{"formula": "Ir4Si3As2Te3", "sg": "C2", "xc": "DFT-HSE06", "K_HSE06 [GPa]": 158, "shear modulus calculated with the HSE06 hybrid functional [GPa]": 101, "modulus of elasticity (HSE06) [GPa]": 250}
{"formula": "IrHg3K2O6", "sg": "C2/m", "xc": "DFT-r2SCAN", "atomic volume [Å³/atom]": 15.7}
{"formula": "LaAu3(CN)6·3H2O", "sg": "P6_3/mcm", "xc": "r2SCAN+rVV10", "V_zz(La) [×10²¹ V/m²]": 2.94, "η of the EFG at La": 0.00, "absolute value of eQV_zz/h at the lanthanum nucleus [MHz]": 14.6, "highest zero-field quadrupole resonance frequency of the La nuclei [MHz]": 3.13, "η of the EFG at C": 0.06}
{"formula": "HfY2N3", "sg": "C2/m", "xc": "DFT-r2SCAN", "ΔH_f [eV/atom]": -1.98}